Calculated properties

## NbClF8 [Pcca]
r²SCAN+rVV10 results
computed minimum direct band gap: 3.97 eV

## alpha-Ga2O3 [R-3c]
B3LYP results
computed minimum direct band gap: 4.85 eV
computed E_g^SOC: 4.62 eV
mass per unit volume: 6.30 g/cm3
decomposition energy ΔE_d (compound minus competing phases): 61 meV atom⁻¹
measured: smallest direct gap 5.32 eV (corundum), band gap 5.1 eV (α, corundum), density 6.48 g/cm³ (α, 293 K)